DFT (r2SCAN) gives ordered Sr0.8Ca0.2O [I4/m] a √⟨u²⟩ per Cartesian component for Sr at 298 K of 0.075 Å, a √⟨u²⟩ per Cartesian component for Ca at 298 K of 0.083 Å and a √⟨u²⟩ per Cartesian component for O at 298 K of 0.088 Å.

r2SCAN+rVV10 predicts that Pb4GeS5 [I4] has a hull distance of 48 meV atom⁻¹, a cohesive energy of 3.75 eV/atom, a density of 6.98 g/cm³ and a formation energy with SOC of -0.466 eV/atom.

hybrid DFT (HSE06) predicts that Hg3Be2Se4Te [Imm2] has a cell volume per atom of 24.7 Å³/atom.

r2SCAN+rVV10 predicts that K6MgTe4 [P6_3mc] has a hull distance of 0.0 meV atom⁻¹, a cohesive energy of 2.82 eV/atom, a density of 2.95 g/cm³ and a formation energy with SOC of -1.238 eV/atom.